Simulation summary

## rocksalt SSn
r2SCAN results
conventional cell volume: 195.8 Å³
number of atoms in the cell: 8

## Al6Ga3Hf2Zr in Fmmm, No. 69
HSE06 results
unit cell volume: 829.6 Å³
number of formula units Z: 4
volume per atom: 17.28 Å³

## Al2Ga2Ir3PtZr4 in Imm2, No. 44
PBEsol results
unit-cell volume: 407.0 Å³
number of atoms in the cell: 24

## stishovite (O2Si) in P4_2/mnm, No. 136
r2SCAN results
cell volume (Z = 2): 46.75 Å³

## LuSe2 in Immm, No. 71
vdW-DF-cx results
volume of the conventional unit cell (12 atoms): 271.3 Å³

## Bi2FeO6Sr in R3, No. 146
PBEsol results
volume of the conventional unit cell (hexagonal axes): 434.7 Å³
number of atoms in the cell: 30
volume per atom: 14.49 Å³

## HfMoCN in P3m1
PBEsol results
cell volume V: 43.76 Å³
number of atoms in the cell: 4
volume per atom: 10.94 Å³

## C3GePbSi2Sn in Cm, No. 8
HSEsol results
unit-cell volume: 246.3 Å³
number of atoms in the cell: 16

## SSeTe2Zn4 in Cm, No. 8
MACE-MPA-0 (machine-learned potential) results
cell volume V (16 atoms): 411.9 Å³

## GeMg2 in I4/mcm, No. 140
MACE-MPA-0 (machine-learned potential) results
unit-cell volume (Z = 4): 248.3 Å³

## TlCuTe in P4/nmm
r2SCAN+rVV10 results
cell volume V: 153.9 Å³
number of atoms in the cell: 6

## Hf6PtSn in R-3, No. 148
PET-MAD-S 1.6 (machine-learned potential) results
unit-cell volume (hexagonal axes): 490.3 Å³
number of formula units Z: 3

## AlB5N6 in P31m, No. 157
PET-OMat-S (machine-learned potential) results
volume of the conventional unit cell (Z = 1): 79.79 Å³

## Pd5AuBi4 in Immm
r2SCAN results
unit cell volume: 426.7 Å³
number of formula units Z: 2

## K2NiF4-type FeO4Sr2
r2SCAN+U results
cell volume V: 184.8 Å³
number of atoms in the cell: 14

## GaGePt3SiTi3 in Cm, No. 8
r2SCAN results
unit cell volume (18 atoms): 313.0 Å³

## stannite Cu2S4SnZn
PBE results
unit cell volume: 327.9 Å³
number of formula units Z: 2

## In2MgSe2Te2 in C2, No. 5
SCAN results
cell volume V (Z = 2): 450.3 Å³

## BaLa2Mg3 in P4/mmm, No. 123
BLYP results
unit-cell volume (Z = 1): 212.5 Å³
volume per atom: 35.42 Å³

## P2O5 in C2
r2SCAN+rVV10 results
unit cell volume (Z = 2): 167.3 Å³

## Se3SiY in P2_1/c, No. 14
r2SCAN results
cell volume: 490.4 Å³
number of atoms in the cell: 20

## AlCsH4 in I4_1/amd, No. 141
r2SCAN+rVV10 results
unit cell volume (24 atoms): 439.7 Å³

## HgMg5Se4Te2 in P3m1, No. 156
PET-OMat-S (machine-learned potential) results
volume of the unit cell (Z = 1): 359.3 Å³
volume per atom: 29.94 Å³

## AsGa6Sb5 in Cm, No. 8
PBEsol results
unit cell volume (24 atoms): 661.5 Å³

## CsRbCaBrI3 in Imm2
LDA results
unit cell volume: 591.8 Å³
number of atoms in the cell: 14
volume per atom: 42.27 Å³

## FeVO4 in Cmcm
r2SCAN+U results
cell volume: 286.6 Å³
number of atoms in the cell: 24
volume per atom: 11.94 Å³

## As2CoHf2Rh in R3m, No. 160
r2SCAN results
unit-cell volume (hexagonal axes, Z = 3): 310.1 Å³

## NiAs-type MgS
PBEsol results
conventional cell volume: 69.94 Å³
number of atoms in the cell: 4

## S3O8 in P1
HSEsol results
unit-cell volume: 771.3 Å³
number of atoms in the cell: 44

## Ga2Ir2NiSiTi3 in Amm2, No. 38
LDA results
cell volume V: 247.9 Å³
number of formula units Z: 2

## In2MgO4 in R3m, No. 160
SCAN+rVV10 results
conventional cell volume (hexagonal axes, 42 atoms): 526.3 Å³

## 2H-AlP
GFN1-xTB (tight binding) results
conventional cell volume (4 atoms): 86.01 Å³